Calculated properties

According to rev-vdW-DF2, Cd3Sn5O8 (space group Fmm2) has a cell volume V (Z = 4) of 1130 Å³.
According to DFT (r2SCAN), orthorhombic CsCuS (space group Cmcm) has a volume of the conventional unit cell of 445.5 Å³ and a number of formula units Z of 4.
According to SevenNet-0 (machine-learned potential), Zn2SeTe (space group P3m1) has a conventional cell volume of 106.4 Å³ and a number of atoms in the cell of 4.
At the PET-OMAD-S (machine-learned potential) level, orthorhombic Ti2VAu (space group Ama2) shows a unit cell volume of 243.7 Å³, a number of atoms in the cell of 16 and a volume per atom of 15.23 Å³.
At the SevenNet-0+D3(BJ) (machine-learned potential) level, monoclinic Li6LaYAs4 (space group P2/m) shows a volume of the unit cell (Z = 1) of 211.8 Å³.
At the r2SCAN+D3(BJ)-ATM level, rhombohedral RbIrS2 (space group R-3m) shows a volume of the conventional unit cell (hexagonal axes) of 249.8 Å³ and a number of formula units Z of 3.
At the HSE03+SOC level, monoclinic Ta2W2Cu (space group C2/m) shows a volume of the unit cell (10 atoms) of 162.0 Å³ and a volume per atom of 16.20 Å³.
According to PET-OMat-S (machine-learned potential), cubic Laves phase GdPt2 has a conventional cell volume (Z = 8) of 461.1 Å³ and a volume per atom of 19.21 Å³.
At the optB88-vdW level, monoclinic AgGeSiP3 (space group Cm) shows a unit cell volume of 251.7 Å³ and a number of atoms in the cell of 12.
According to DFT (r2SCAN), tetragonal TiVZn4 (space group P4/mmm) has a unit cell volume of 85.20 Å³ and a number of atoms in the cell of 6.
At the DFT (r2SCAN) level, tetragonal MnFe2Pd (space group P4/nmm) shows a unit cell volume (Z = 16) of 848.6 Å³.
According to hybrid DFT (HSE06), rhombohedral bismuth trioxide (Bi2O3) (space group R-3c) has a cell volume (hexagonal axes, Z = 6) of 490.2 Å³.
At the DFT (r2SCAN) level, orthorhombic InGaTeS (space group Ima2) shows a unit cell volume of 440.4 Å³ and a number of atoms in the cell of 16.
At the revTPSS level, hexagonal dimanganese phosphide (Mn2P) (space group P63/mmc) (remark: doubtful: it relaxed to a cell whose proportions differ from the given one's by over 8%) shows a cell volume V (Z = 2) of 65.17 Å³ and a volume per atom of 10.86 Å³.
According to r2SCAN+rVV10, trigonal NaLi3N (space group P3m1) has a conventional cell volume (10 atoms) of 159.7 Å³.
According to DFT (r2SCAN), NiPt (space group I41/amd) has a unit cell volume of 105.1 Å³ and a number of atoms in the cell of 8.
According to PET-MAD-S 1.6 (machine-learned potential), tetragonal caesium silver antimony iodide (Cs2AgSbI6) (space group P4/mmm) has a unit-cell volume of 439.7 Å³, a number of formula units Z of 1 and a volume per atom of 43.97 Å³.
According to EAM (force field), tetragonal Ta2CoCu (space group I4/mmm) has a volume of the conventional unit cell of 222.8 Å³ and a number of formula units Z of 4.
According to DFT (r2SCAN), orthorhombic TiPN3 (space group Amm2) has a conventional cell volume of 127.2 Å³, a number of atoms in the cell of 10 and a volume per atom of 12.72 Å³.
At the MACE-MPA-0 (machine-learned potential) level, tetragonal HfTi3N4 (space group I4/mmm) shows a volume of the unit cell of 163.1 Å³ and a number of formula units Z of 2.
At the PET-OMat-S (machine-learned potential) level, tetragonal Pb3C2Ge (space group I-4m2) shows a conventional cell volume (Z = 2) of 283.7 Å³ and a volume per atom of 23.64 Å³.
According to DFT (PBEsol), wurtzite cadmium(II) sulfide has a unit-cell volume (Z = 2) of 99.48 Å³.
According to r2SCAN+rVV10, tetragonal BaMg2Bi2 (space group I4/mmm) has a unit cell volume of 320.5 Å³ and a number of formula units Z of 2.
At the DFT (LDA) level, tetragonal ZrRh2Cu (space group P4/mmm) shows a cell volume (Z = 1) of 56.74 Å³.